r²SCAN run on C₄FeGd₂Mn [Pmc2₁, #26] (remark: the magnetic order is undecided) finished: total magnetic moment per atom = 0.00 μB/atom
r²SCAN+rVV10 run on BaAgF6 [P-1] finished: total magnetic moment per atom = 0.00 μB/atom
r²SCAN+U run on LiNa₂NiO₅Sb [P1̄, #2] (remark: the magnetic order is undecided) finished: total magnetic moment per atom = 0.20 μB/atom
r²SCAN run on BaThF6 [Pm-3] finished: total magnetic moment per atom = 0.00 μB/atom
PBE run on GeHf₃O₈ [P4̄3m, #215] finished: total magnetic moment per atom = 0.00 μB/atom
r²SCAN+rVV10 run on N₂NaNi₂Sr [Pmmm, #47] finished: total magnetic moment per atom = 0.00 μB/atom
PBE run on MnNbSb [F4̄3m, #216] finished: total magnetic moment per atom = 0.33 μB/atom
r²SCAN run on YTiNbO6 [P21/m] finished: total magnetic moment per atom = 0.00 μB/atom
r²SCAN run on Li2ZrBr4Cl2 [Fddd] finished: total magnetic moment per atom = 0.00 μB/atom
r²SCAN run on costibite CoSbS [Pmn21] finished: total magnetic moment per atom = 0.00 μB/atom
r²SCAN+rVV10 run on Cu₄S₄Zr [P4̄3m, #215] finished: total magnetic moment per atom = 0.00 μB/atom
r²SCAN run on NdMgNiSb2 [Pmm2] (remark: 4f moments left out) finished: total magnetic moment per atom = 0.00 μB/atom
r²SCAN run on Be₂Co₂Sm [C2/m, #12] (remark: 4f moments left out) finished: total magnetic moment per atom = 0.00 μB/atom
r²SCAN+U run on La₂O₉U₂ [P3̄m1, #164] finished: total magnetic moment per atom = 0.00 μB/atom
PBE run on FeK₂Mn₂S₄ [C222, #21] finished: total magnetic moment per atom = 0.00 μB/atom
HSE06 run on Ga₂Se₃ [C222, #21] finished: total magnetic moment per atom = 0.00 μB/atom
PBE0 run on ClHeNa [F4̄3m, #216] finished: total magnetic moment per atom = 0.00 μB/atom
r²SCAN run on AsCaLi [P6̄2m, #189] finished: total magnetic moment per atom = 0.00 μB/atom
r²SCAN run on LiMoO₃ [R3c, #161] finished: total magnetic moment per atom = 0.00 μB/atom
r²SCAN+rVV10 run on AlNa₃Sb₂ [Ibam, #72] finished: total magnetic moment per atom = 0.00 μB/atom
r²SCAN+rVV10 run on CoMnN₃P [Cm, #8] finished: total magnetic moment per atom = 0.00 μB/atom
r²SCAN run on LaNaO₆Ti₂ [R32, #155] finished: total magnetic moment per atom = 0.00 μB/atom
r²SCAN run on BNbS [P3̄m1, #164] finished: total magnetic moment per atom = 0.00 μB/atom
r²SCAN+rVV10 run on BaCuO₃ [Pm3̄m, #221] (remark: the magnetic order is undecided) finished: total magnetic moment per atom = 0.08 μB/atom
r²SCAN run on AsNa₃Te₃ [R3m, #160] finished: total magnetic moment per atom = 0.00 μB/atom
PBE run on rock-salt SnTe [Fm-3m] finished: total magnetic moment per atom = 0.00 μB/atom
r²SCAN run on InMg₅ [Cm, #8] finished: total magnetic moment per atom = 0.00 μB/atom
r²SCAN+rVV10 run on GeI₂Te₃ [P3̄m1, #164] finished: total magnetic moment per atom = 0.00 μB/atom
r²SCAN run on GeRh₂Si [P2₁/m, #11] finished: total magnetic moment per atom = 0.00 μB/atom
r²SCAN run on O₃PbTh [P4/mmm, #123] finished: total magnetic moment per atom = 0.20 μB/atom
r²SCAN+rVV10 run on F₂O₂W [Cc, #9] finished: total magnetic moment per atom = 0.00 μB/atom
r²SCANh run on Ba₂BiO₆Sc [Fm3̄m, #225] finished: total magnetic moment per atom = 0.00 μB/atom